Compound; Space group; Functional; Result
RbLi2AsBr6; R-3; r²SCAN; formation energy -1.4 eV/atom
BiTi2TaO8; C2/m; HSE; "calculated Eg^dir 3.59 eV; calculated electronic band gap Eg with SOC included 3.29 eV; calculated smallest same-k valence-to-conduction gap with SOC 3.42 eV"